Simulation summary

compound; symmetry; system; method; result
RbCo2RhCl8; R-3, #148; -; r²SCAN+U+rVV10; "n(Rb 4p) per atom summed over filled states 6.0; rubidium 4p band centre (filled states only, valence band top at zero) -9.13 eV; n(Co 3d) per atom summed over filled states 7.2; cobalt 3d band centre (filled states only, valence band top at zero) -3.25 eV; n(Rh 4d) per atom summed over filled states 7.6; rhodium 4d band centre (filled states only, valence band top at zero) -2.16 eV"
AuZnGa2; Cmcm, #63; -; TM; calculated E_gap 0.00 eV
cubic GaN; -; -; the relaxation of a second structure type (r²SCAN); DFT-calculated bandgap E_g of the NaCl-type polymorph 1.16 eV
CrVO4-type InPO4; -; N-on-O substitution, Wyckoff position 8g (0.24, 0.47, 0.25), chemical potential limit giving the lowest defect formation energy; r²SCAN with HSE06 band edges; formation energy with the Fermi level at midgap 2.36 eV